First-principles data

Task: estimate the DFT-r2SCAN result for La2Ni3RuP4 [P-4m2].
Answer: density of states at the Fermi level 0.32 per eV per atom

Q: What does MGGAC give for rhombohedral Ga3GdO6 [R3, No. 146] (+2.4% uniaxial strain along [0001])?
A: The total magnetic moment per atom is 0.70 μB per atom.

Task: estimate the r²SCAN+rVV10 result for amorphous Si0.82La0.12Al0.06O0.801N0.739 (remark: a learned potential made the glass).
Answer: density ρ 3.359 g cm⁻³, elastic modulus (E) 143.824 GPa, cation coordination number (mean) 4.396, bond length averaged over all bonds 1.883 angstrom and formation energy -2.098 eV per atom

Q: What does DFT-r2SCAN give for tetragonal IrNi6Cr [I4/mmm, No. 139]?
A: The density of states at the Fermi level is 1.28 per eV per atom.